Calculated properties

compound & symmetry & system & theory & remark & result \\
\hline
WRb2Br6 & C2/m, No. 12 & - & r2SCAN+U+rVV10 & - & vibrational Helmholtz free energy at 50 K 16 meV/atom; vibrational Helmholtz free energy at 100 K 6 meV/atom; vibrational Helmholtz free energy at 200 K -28 meV/atom; vibrational Helmholtz free energy at 298 K -74 meV/atom; vibrational Helmholtz free energy at 600 K -258 meV/atom; vibrational Helmholtz free energy at 1000 K -563 meV/atom \\
triclinic Cd$_2$Zn$_4$Se$_3$S$_3$ & P1 & - & GGA-PBEsol & - & hole effective mass m$_h$* harmonically averaged over directions 0.269 m_0 \\
orthorhombic LuY$_7$O$_{12}$ & I2$_1$2$_1$2$_1$ & - & r²SCAN & - & Fröhlich coupling constant α for electrons 1.90; conduction-band polaron binding energy 142 meV; electron-polaron mass m$_{pol}$ 0.78 m_0; effective longitudinal optical phonon frequency 73 meV \\
silicon (110) with a potassium tetrachloroplatinate (111) overlayer, lattice match 3 & - & - & r2SCAN+rVV10 with HSE06 band edges & - & VBM of K$_2$PtCl$_4$ relative to Si -1.89 eV; CBM of K$_2$PtCl$_4$ relative to Si 0.0693 eV \\
D019 Fe$_3$Ga & - & -0.8% biaxial strain in the (10-10) plane & GGA-PBEsol & - & magnetic moment 1.6 μB per atom \\
monoclinic Na$_2$ZrSe$_3$ & C2/m & - & r2SCAN with spin–orbit coupling & - & undoped Seebeck coefficient at 900 K in the density-of-states scattering model 475 uV/K \\
La2FePdO6 & C2/m & - & HSE06 & - & theoretical minimum direct band gap 1.86 eV \\
Pt3Cu6Au & P21/m & - & r²SCAN & - & shortest Pt–Cu bond length 2.55 angstrom; Cu–Cu nearest-neighbor distance 2.57 angstrom; shortest Cu–Au bond length 2.60 angstrom \\
orthorhombic CoNi$_2$Zn$_2$P$_2$S$_2$ & Pmm2 & - & r2SCAN+rVV10 & - & mass density 4.95 g/cm³; ΔE vs. competing phases 220 meV/atom; cohesive energy of the solid 4.00 eV per atom; DOS at the Fermi level 0.47 per eV per atom \\
triclinic Ag$_8$CuF$_6$ & P$\bar{1}$ & - & r²SCAN & - & plasma frequency 3.35 eV; v$_F$,rms 6.57 ×10⁵ m/s; bulk resistivity × electron mean free path 31.7 ×10⁻¹⁶ Ω m²; minimum plasma energy ħω_p 1.79 eV; ω$_p$,max 4.02 eV; ρλ product along the best axis 23.7 ×10⁻¹⁶ Ω m² \\
rhombohedral SrB$_2$PtO$_6$ & R$\bar{3}$ & +2% biaxial strain in the (11-20) plane & HSE06+BSE & - & energy of the first bright exciton 3.484 eV \\
monoclinic CaBi$_2$O$_4$ & C2/c & Ca$_\text{Bi}$, site 8f at 0.08 0.26 0.99 & HSE06 & - & (+/-) charge transition level above the VBM 0.96 eV; (+/-) charge transition level below the CBM 2.71 eV \\
trigonal Al$_2$PSb & P3m1 & - & r²SCAN & - & volume 25 Å^3/atom \\
monoclinic C$_{11}$H$_{15}$BINO$_4$ & P2$_1$ & - & r2SCAN+rVV10 & - & E_above_hull 186 meV/atom; cohesive energy of the solid 4.76 eV per atom; mass density 1.89 g/cm³; DFT+SOC formation energy -0.406 eV per atom \\
amorphous Al–Ta–La–O (25.8 at.% Al, 7.7 at.% Ta, 3.3 at.% La and 63.1 at.% O) & - & - & r2SCAN+rVV10 & a learned potential made the glass & ρ 4.998 g/cm³; Young's modulus of elasticity 141.122 GPa; average cation coordination 5.168; average bond length d$_{avg}$ 1.950 angstrom; formation energy E$_f$ -3.245 eV per atom \\
triclinic Cu$_2$V$_3$Sb(PO$_4$)$_6$ & P1 & - & r2SCAN+U & - & Cu 3d contribution to N(E$_F$) in states per eV per Cu atom 1.85; V 3d contribution to N(E$_F$) in states per eV per V atom 1.31; Sb 5s contribution to N(E$_F$) in states per eV per Sb atom 0.005; Sb 5p contribution to N(E$_F$) in states per eV per Sb atom 0.002; P 3p contribution to N(E$_F$) in states per eV per P atom 0.016; O 2p contribution to N(E$_F$) in states per eV per O atom 0.085 \\
YPtCuSi2 & I-4m2 & - & r²SCAN & - & bulk modulus B$_0$ 145 GPa \\
AlB2-type CrB$_2$ & - & +3% biaxial strain in the (0001) plane & r²SCAN & doubtful & lowest optical phonon frequency at Γ (imaginary shown as negative) 394.5 cm⁻¹ \\
monoclinic Ba$_2$Ta$_2$O$_7$ & C2/m & - & r2SCAN with spin–orbit coupling & - & r²SCAN energy gap with spin-orbit interaction 4.70 eV \\
triclinic ScPSe$_3$S & P$\bar{1}$ & Vac$_\text{S}$ & r2SCAN+rVV10 with HSE06 band edges & further charges may be stable & Franck–Condon relaxation energy on electron trapping by the +2 charge state 0.50 eV; mean phonon energy E$_{ph}$ for capture of an electron by the +2 charge state 18 meV; lower bound on the Huang–Rhys factor S for electron capture in charge state +2 27.5 \\
monoclinic La$_5$O$_2$NS$_4$ & C2/m & Pm$_\text{La}$, site 4i at 0.08 0 0.59, in the growth that favours it most & r2SCAN with HSE06 band edges & - & E$_f$(q = +1, E$_F$ = E$_{VBM}$) -0.19 eV; E$_f$(q = 0, E$_F$ = E$_{VBM}$) 0.00 eV; E$_f$(q = -1, E$_F$ = E$_{VBM}$) 2.38 eV \\
orthorhombic YAsS & Pnma & - & r²SCAN & - & density of states at the Fermi level 0.005 per eV per atom \\
Cs2Ag2VTe4 & C222 & - & r2SCAN+rVV10 & - & theoretical band gap with SOC 0.00 eV \\
tetragonal MoIrNiZn & I$\bar{4}$m2 & - & SevenNet-l3i5 (machine-learned potential) & without LO-TO splitting & highest optical phonon frequency at Γ 184 cm⁻¹ \\
monoclinic LiBe$_4$In$_4$Al$_5$Si$_6$N$_{20}$(100) slab & Pc & - & r²SCAN & may be polar & surface energy per unit area 2.4 J m-2 \\
P6/mmm TaB2(10-11) on P4/mmm BaNb4O6(001) & - & - & r2SCAN+rVV10 & - & work of separation 1.50 J m-2; shortest interatomic distance across the interface 2.28 angstrom; work function difference (TaB$_2$ minus BaNb$_4$O$_6$) 1.35 eV \\
CsSrH3 & Pm-3m & +1% uniaxial strain along [001] & PET-OMat-S (machine-learned potential) & - & elastic strain energy 0.305 meV/atom; applied uniaxial stress (σ > 0 for tension) 0.407 GPa \\
orthorhombic FrNdZnSe$_3$ & Cmcm & - & r2SCAN+rVV10 shifted to the HSE06 gap & - & refractive index at 589 nm for light polarized along a 2.50; index of refraction along b at a wavelength of 589 nm 2.36; index of refraction for c-polarized light (589 nm) 2.51 \\
CaPdF4 & I4/mcm & (112) surface, ending in F over 2 F & r²SCAN & - & energy of occupied surface states above the valence band maximum 0.64 eV; directionally averaged tensile surface stress -0.1 N/m \\
monoclinic Ba$_3$SiO$_3$(PO$_4$)(OH) & C2 & - & r²SCAN & - & formation energy from the elements -3.0 eV per atom \\
ferroelectric orthorhombic HfO$_2$ & - & Mg$_\text{Hf}$, in the growth that favours it most & r2SCAN with HSE06 band edges & - & E$_f$(q = 0, E$_F$ = E$_{VBM}$) 3.27 eV; E$_f$(q = -1, E$_F$ = E$_{VBM}$) 4.58 eV; E$_f$(q = -2, E$_F$ = E$_{VBM}$) 5.69 eV \\
U2Np3TaN6 & C2/m & - & r²SCAN & - & m(U) -0.72 μ_B; m(Ta) -0.06 μ_B \\